Calculated properties

Q: What does r²SCAN give for VW9 (I4/mmm, no. 139)?
A: The density ρ is 18.10 g/cm^3, the E_hull (compound itself excluded from the hull) is -5 meV per atom, the E_coh per atom is 7.68 eV atom⁻¹ and the electronic DOS g(EF) is 0.39 per eV per atom.

When KNbO3 (orthorhombic, Amm2) is measured, the density is 4.617 g/cm³.
Q: What does r²SCAN give for potassium niobate (Ima2, no. 46)?
A: The density ρ is 3.84 g/cm^3 and the E_coh per atom is 5.86 eV atom⁻¹.

Q: What does r²SCAN give for YPaPt2 (Amm2, no. 38)?
A: The density ρ is 13.36 g/cm^3, the E_hull (compound itself excluded from the hull) is -30 meV per atom, the E_coh per atom is 6.67 eV atom⁻¹ and the electronic DOS g(EF) is 0.72 per eV per atom.

Task: estimate the r²SCAN result for TiIrGa (F-43m).
Answer: density ρ 9.76 g/cm^3, E_hull (compound itself excluded from the hull) 248 meV per atom, E_coh per atom 5.50 eV atom⁻¹ and electronic DOS g(EF) 1.10 per eV per atom

Q: What does r²SCAN give for Pd5InSb (P4/mmm, no. 123)?
A: The density ρ is 10.55 g/cm^3, the E_hull (compound itself excluded from the hull) is -19 meV per atom, the E_coh per atom is 4.15 eV atom⁻¹ and the electronic DOS g(EF) is 0.17 per eV per atom.

Q: What does r²SCAN give for AlB2-type ThNi2 (without spin polarization)?
A: The density ρ is 10.67 g/cm^3, the E_coh per atom is 5.45 eV atom⁻¹ and the electronic DOS g(EF) is 1.082 per eV per atom.

Task: estimate the r²SCAN result for Ca6AuN3Br2 (P-3m1, no. 164).
Answer: density ρ 4.36 g/cm^3, E_hull (compound itself excluded from the hull) 7 meV per atom and E_coh per atom 4.14 eV atom⁻¹

In experiments on Cu2ZnSnS4 (I-4), the density is 4.6 g/cm³ (kesterite, X-ray density from cell and atomic weights, approximate).
Q: What does r²SCAN give for kesterite CZTS?
A: The density ρ is 4.60 g/cm^3, the E_hull (compound itself excluded from the hull) is 1 meV per atom and the E_coh per atom is 3.62 eV atom⁻¹.

Q: What does r2SCAN+rVV10 give for Ba2GeSe4 (P21/m)?
A: The density ρ is 5.13 g/cm^3, the E_hull (compound itself excluded from the hull) is -47 meV per atom and the E_coh per atom is 4.36 eV atom⁻¹.

Q: What does r²SCAN give for Lu2Mn3Ni14 (R-3m, no. 166)?
A: The density ρ is 9.28 g/cm^3, the E_hull (compound itself excluded from the hull) is 86 meV per atom, the E_coh per atom is 4.60 eV atom⁻¹ and the electronic DOS g(EF) is 0.80 per eV per atom.

Task: estimate the r2SCAN+U result for KFeO3 (P63/mmc, no. 194).
Answer: density ρ 3.41 g/cm^3 and E_hull (compound itself excluded from the hull) 132 meV per atom

Task: estimate the r²SCAN result for LuIr3B2 (P6/mmm).
Answer: density ρ 16.25 g/cm^3, E_coh per atom 7.08 eV atom⁻¹ and electronic DOS g(EF) 0.28 per eV per atom

Task: estimate the r²SCAN result for Mg2Pt2SnSb (R3m).
Answer: density ρ 9.04 g/cm^3, E_hull (compound itself excluded from the hull) 2 meV per atom, E_coh per atom 4.19 eV atom⁻¹ and electronic DOS g(EF) 0.41 per eV per atom

Q: What does r²SCAN give for YNbN2 (P63/mmc)?
A: The density ρ is 7.16 g/cm^3, the E_hull (compound itself excluded from the hull) is 0 meV per atom and the E_coh per atom is 6.68 eV atom⁻¹.

Q: What does r2SCAN+rVV10 give for NiBi6Br (C2/m) (no spin)?
A: The density ρ is 9.26 g/cm^3, the E_coh per atom is 2.80 eV atom⁻¹ and the electronic DOS g(EF) is 0.254 per eV per atom.

Task: estimate the r²SCAN result for LuAgGa (P-62m, no. 189).
Answer: density ρ 9.87 g/cm^3, E_coh per atom 3.78 eV atom⁻¹ and electronic DOS g(EF) 0.26 per eV per atom

Q: What does r²SCAN give for TmRu3B2 (P6/mmm, no. 191)?
A: The density ρ is 10.61 g/cm^3, the E_hull (compound itself excluded from the hull) is 28 meV per atom and the electronic DOS g(EF) is 0.59 per eV per atom.

When PtGeSe (Pca21) is measured, the density is 10.57 g/cm³ (X-ray density).
Q: What does r²SCAN give for PtGeSe (P213, no. 198)?
A: The density ρ is 10.34 g/cm^3, the E_hull (compound itself excluded from the hull) is 22 meV per atom and the E_coh per atom is 4.62 eV atom⁻¹.

Q: What does GGA-PBE give for rock-salt LuTe (Fm-3m)?
A: The density ρ is 9.09 g/cm^3, the E_hull (compound itself excluded from the hull) is 62 meV per atom, the E_coh per atom is 4.34 eV atom⁻¹ and the electronic DOS g(EF) is 0.60 per eV per atom.

As measured, HgSO4 (Pmn21) has a density of 6.47 g/cm³.
Task: estimate the GGA-PBEsol result for HgSO4 (Pmn21).
Answer: density ρ 6.39 g/cm^3

In the lab, V2O5 (Pmmn) shows a cohesive energy of 5.68 eV per atom (atomization enthalpy at 298 K, from measured heats, thermochemical cycle). In the lab, V2O5 (shcherbinaite, Pmmn) shows a density of 3.36 g/cm³ (synthetic).
Task: estimate the r²SCAN result for vanadium pentoxide (I41, no. 80) (without spin polarization).
Answer: density ρ 1.85 g/cm^3 and E_coh per atom 5.78 eV atom⁻¹

Q: What does r²SCAN give for LaAu2InSi (I4mm, no. 107)?
A: The density ρ is 10.24 g/cm^3, the E_coh per atom is 4.21 eV atom⁻¹ and the electronic DOS g(EF) is 0.362 per eV per atom.

Task: estimate the r2SCAN+rVV10 result for NaTiBr4 (P21/c, no. 14).
Answer: density ρ 3.94 g/cm^3, E_hull (compound itself excluded from the hull) 51 meV per atom and E_coh per atom 3.50 eV atom⁻¹

When Tl2ZrCl6 (Fm-3m) is measured, the density is 4.65 g/cm³.
Task: estimate the r2SCAN+rVV10 result for vacancy-ordered double perovskite thallium zirconium chloride.
Answer: density ρ 4.85 g/cm^3, E_hull (compound itself excluded from the hull) -81 meV per atom and E_coh per atom 3.88 eV atom⁻¹